First-principles data

* HgSn2As2 [R-3m]: r2SCAN+rVV10 energy barrier for interlayer sliding 5.97 meV Å⁻², barrier height for layer gliding (at the higher-barrier gap where there are two) 5.97 meV Å⁻²
* HoPSe4 [P-1]: r2SCAN+rVV10 energy barrier for interlayer sliding 6.46 meV Å⁻², barrier height for layer gliding (at the higher-barrier gap where there are two) 6.46 meV Å⁻²